Calculated properties

Within r²SCAN+rVV10, TlTmS2(10-110) in R-3m (terminated by S over TlTm, from the bulk band edges) (remark: 4f levels left out) is found to have a surface ionisation energy of 4.78 eV.
Within r2SCAN, PbBeZn2Te4 in P3m1 is found to have a ΔEf of -0.41 eV/atom.